Computed values

We ran TPSS on Ga3As2N5 (I-4m2, no. 119) and found that its unit cell volume is 264.2 Å³ and its number of atoms in the cell is 20.
We ran r2SCAN+SOC on Ag2B (Immm, no. 71) and found that its unit cell volume is 87.59 Å³, its number of atoms in the cell is 6 and its volume per atom is 14.60 Å³.